DFT results

Task: estimate the r2SCAN+rVV10 result for Bi2K4Zn (space group C222_1, orthorhombic).
Answer: conventional cell volume (Z = 4) 1115 Å³

Q: What does r2SCAN give for As4Ga2MgSi (space group I-42m, tetragonal)?
A: The conventional cell volume (16 atoms) is 369.8 Å³ and the volume per atom is 23.11 Å³.

Q: What does SevenNet-l3i5 (machine-learned potential) give for ScNbRuFe (space group P4mm)?
A: The conventional cell volume (4 atoms) is 62.21 Å³.

Q: What does PBEsol give for MnPt4Zn (space group P4/mmm, tetragonal) (remark: not the ground state)?
A: The conventional cell volume is 86.16 Å³, the number of formula units Z is 1 and the volume per atom is 14.36 Å³.

Q: What does rev-vdW-DF2 give for VTe3 (space group P21/m)?
A: The conventional cell volume (8 atoms) is 209.2 Å³.

Task: estimate the PET-OMAD-S (machine-learned potential) result for Ca2MgTe3 (space group Immm).
Answer: conventional cell volume 351.1 Å³, number of formula units Z 2 and volume per atom 29.26 Å³

Q: What does vdW-DF3-opt1 give for AsBr2SbSr4 (space group P2/m, monoclinic)?
A: The conventional cell volume (8 atoms) is 268.2 Å³.

Q: What does PBE give for PdPtSi2 (space group Pmc2_1, orthorhombic)?
A: The conventional cell volume is 121.7 Å³ and the number of formula units Z is 2.